Computed values

With r2SCAN, we obtain for the (10-10) surface plane of hexagonal HfNbInC (space group P63mc) an electron work function of 3.97 eV. Calculations on the (11-20) surface plane of hexagonal HfZr2 (space group P6/mmm) (9.9 Å thick layer) with PBEsol yield an electron work function of 4.27 eV.